Simulation summary

hexagonal La2O3 [#164], F(O)–Sr(La) center by PBE0 => binding energy of the complex (F(O)^• + Sr(La)^× → (F(O)-Sr(La))^•, positive means attraction) 0.10 eV, binding energy of the complex (F(O)^• + Sr(La)′ → (F(O)-Sr(La))^×, positive means attraction) 0.22 eV
GaN, B(Ga)–S(N) center by HSE => binding energy of the complex (E_F at the VBM, positive means attraction) 0.76 eV, binding energy of the complex (E_F at midgap, positive means attraction) 0.80 eV, binding energy of the complex (E_F at the CBM, positive means attraction) 0.80 eV, binding energy of the complex (neutral pair from neutral constituents, positive means attraction) 0.80 eV
zinc-blende GaAs [F-43m], Si on As's site next to a vacancy of Ga by r²SCAN (remark: Si_As–v_Ga can rearrange into a lower defect; v_Ga can rearrange into a lower defect) => binding energy of the complex (Si(As)′ + v(Ga)′ → (Si(As)-v(Ga))′′, positive means attraction) 0.18 eV, binding energy of the complex (Si(As)′ + v(Ga)′′ → (Si(As)-v(Ga))′′′, positive means attraction) -0.35 eV
ZnO, Al(Zn)–H(i) center by PBE0 => binding energy of the complex (Al(Zn)^• + H(i)^• → (Al(Zn)-H(i))^••, positive means attraction) -0.53 eV
HfZrO4 [#7], La(Hf)–Y(Zr) center, chemically ordered alloy by HSE (remark: the host may rearrange around La_Hf–Y_Zr(+1); the host may rearrange around La_Hf(+1)) => binding energy of the complex (La(Hf)^• + Y(Zr)^× → (La(Hf)-Y(Zr))^•, positive means attraction) 0.70 eV
alpha-Al2O3, Zn(Al)–Cu(i) center by r²SCAN (remark: the host may rearrange around Zn_Al–Cu_i(-2); Zn_Al–Cu_i can rearrange into a lower defect; the host may rearrange around Cu_i(-1)) => binding energy of the complex (Zn(Al)′ + Cu(i)′ → (Zn(Al)-Cu(i))′′, positive means attraction) 0.10 eV
HfO2 [Pca21], La on Hf's site next to Zr on Hf's site by r²SCAN (remark: the host may rearrange around La_Hf–Zr_Hf(+2); the host may rearrange around La_Hf(+2)) => binding energy of the complex (La(Hf)^•• + Zr(Hf)^× → (La(Hf)-Zr(Hf))^••, positive means attraction) -0.04 eV
monoclinic InGaZnO4 [#10], N(O)–Zn(Ga) center, chemically ordered alloy by r²SCAN (remark: the host may rearrange around N_O–Zn_Ga(+2); the host may rearrange around N_O(+3); N_O(+3) may not be converged) => binding energy of the complex (N(O)^••• + Zn(Ga)′ → (N(O)-Zn(Ga))^••, positive means attraction) 1.77 eV
m-ZrO2, F(O)–F(i) center by HSE (remark: F_O–F_i can rearrange into a lower defect; the host may rearrange around F_i(0); F_i can rearrange into a lower defect) => binding energy of the complex (F(O)^• + F(i)^× → (F(O)-F(i))^•, positive means attraction) 0.05 eV
β-Si3N4, C(N)–Mg(Si) center by PBE0 (remark: C_N–Mg_Si can rearrange into a lower defect) => binding energy of the complex (C(N)^• + Mg(Si)^× → (C(N)-Mg(Si))^•, positive means attraction) 1.15 eV, binding energy of the complex (C(N)^• + Mg(Si)′ → (C(N)-Mg(Si))^×, positive means attraction) 1.06 eV, binding energy of the complex (C(N)^× + Mg(Si)′ → (C(N)-Mg(Si))′, positive means attraction) 0.59 eV, binding energy of the complex (C(N)^× + Mg(Si)′′ → (C(N)-Mg(Si))′′, positive means attraction) -0.72 eV, binding energy of the complex (C(N)′ + Mg(Si)′′ → (C(N)-Mg(Si))′′′, positive means attraction) -2.06 eV
MgO [Fm-3m], Ga on Mg's site next to Ga on Mg's site by HSE => binding energy of the complex (Ga(Mg)^• + Ga(Mg)^• → (Ga(Mg)-Ga(Mg))^••, positive means attraction) -0.43 eV, binding energy of the complex (Ga(Mg)′ + Ga(Mg)^• → (Ga(Mg)-Ga(Mg))^×, positive means attraction) 0.42 eV, binding energy of the complex (Ga(Mg)′ + Ga(Mg)′ → (Ga(Mg)-Ga(Mg))′′, positive means attraction) -0.12 eV
HfSiO4 [I41/amd], Al on Si's site next to La on Hf's site by PBE0 (remark: Al_Si–La_Hf can rearrange into a lower defect) => binding energy of the complex (Al(Si)^× + La(Hf)′ → (Al(Si)-La(Hf))′, positive means attraction) 0.07 eV
AlN, Li(Al)–Sc(Al) center by HSE => binding energy of the complex (E_F at the VBM, positive means attraction) 0.06 eV, binding energy of the complex (E_F at midgap, positive means attraction) 0.13 eV, binding energy of the complex (E_F at the CBM, positive means attraction) 0.13 eV, binding energy of the complex (neutral pair from neutral constituents, positive means attraction) 0.10 eV
zincblende SiGe [#216], v(Ge)–v(Ge) center, chemically ordered alloy by HSE (remark: v_Ge–v_Ge(-1) can rearrange into a lower defect; v_Ge(0) can rearrange into a lower defect; v_Ge(-1) can rearrange into a lower defect) => binding energy of the complex (v(Ge)′ + v(Ge)^× → (v(Ge)-v(Ge))′, positive means attraction) 1.75 eV
bixbyite In2O3 [#206], F(O)–Zn(In) center by PBE0 => binding energy of the complex (F(O)^• + Zn(In)^× → (F(O)-Zn(In))^•, positive means attraction) 0.42 eV, binding energy of the complex (F(O)^• + Zn(In)′ → (F(O)-Zn(In))^×, positive means attraction) 0.73 eV
α-quartz SiO2, Ga(Si)–Zr(Si) center by HSE => binding energy of the complex (E_F at midgap, positive means attraction) -0.13 eV, binding energy of the complex (E_F at the CBM, positive means attraction) -0.41 eV, binding energy of the complex (neutral pair from neutral constituents, positive means attraction) 0.14 eV